Simulation summary

crystal  symmetry  theory  result
Mg2AuGe  F-43m, cubic  PET-OMat-S (machine-learned potential)  conventional cell volume 303.1 Å³; number of formula units Z 4
SrIn2Se4  Cccm  r2SCAN+rVV10  unit cell volume (Z = 4) 812.6 Å³
Mg2ZnC3N6  C2/m, monoclinic  DFT-LDA  volume of the conventional unit cell (24 atoms) 251.7 Å³; volume per atom 10.49 Å³
Y2AuZn  Fm-3m  SCAN+rVV10  volume of the unit cell 356.5 Å³; number of formula units Z 4; volume per atom 22.28 Å³
TiTaMn2  P4/mmm  r2SCAN meta-GGA  unit cell volume (Z = 1) 54.64 Å³
wurtzite aluminium phosphide  P63mc, hexagonal  r2SCAN+D3(BJ)  volume of the unit cell (4 atoms) 81.37 Å³
CdHg5S3Te3  P3m1, trigonal  Stillinger-Weber (force field)  unit cell volume (Z = 1) 348.9 Å³
Rh4AgLi  Pmmm, orthorhombic  HSE06 hybrid DFT  cell volume V (Z = 1) 83.47 Å³; volume per atom 13.91 Å³
Ir4SbAs3Te4  P1, triclinic  GGA-PBEsol  unit cell volume 242.3 Å³; number of formula units Z 1
Sr2Ru2Si2C  C2/m, monoclinic  r2SCAN meta-GGA  volume of the conventional unit cell 278.9 Å³; number of formula units Z 2; volume per atom 19.92 Å³
SrMgNH  R3m, rhombohedral  TPSS  conventional cell volume (hexagonal axes) 183.6 Å³; number of formula units Z 3
La3AlCrS7  P63, hexagonal  r2SCAN meta-GGA  volume of the unit cell 549.4 Å³; number of atoms in the cell 24
PdNi5Te4Se4  Imm2  r2SCAN meta-GGA  unit-cell volume 562.4 Å³; number of atoms in the cell 28; volume per atom 20.09 Å³
Y2Co2In  Immm, orthorhombic  BEEF-vdW  unit cell volume (Z = 2) 201.7 Å³
CrMn6C3  P63mc  GGA-PBE  conventional cell volume 179.2 Å³; number of formula units Z 2
Zr5TiO8  Cmmm  GGA-PBEsol  unit cell volume (28 atoms) 330.5 Å³; volume per atom 11.80 Å³
Ba4PtAg  C2/m, monoclinic  r2SCAN meta-GGA  cell volume (12 atoms) 590.6 Å³; volume per atom 49.21 Å³
calcium trisulfide  Aea2, orthorhombic  r2SCAN+D3(BJ)  unit cell volume (Z = 4) 348.8 Å³
NbWSe2S2  Pm  PBE+D3(BJ)  cell volume (6 atoms) 114.9 Å³
GeTa3C3Sn  Amm2, orthorhombic  GGA-PBEsol  cell volume V 265.1 Å³; number of atoms in the cell 16; volume per atom 16.57 Å³
Ti2RhAu  I4/mmm  r2SCAN meta-GGA  unit cell volume (8 atoms) 124.6 Å³; volume per atom 15.58 Å³
Ti5Si3  P63/mcm  PET-MAD-S 1.6 (machine-learned potential)  volume of the unit cell 246.3 Å³; number of formula units Z 2
YPt5As  P4/mmm  r2SCAN meta-GGA  unit cell volume (7 atoms) 119.1 Å³
LiCuSnF6  P312, trigonal  r2SCAN meta-GGA  unit-cell volume 106.4 Å³; number of formula units Z 1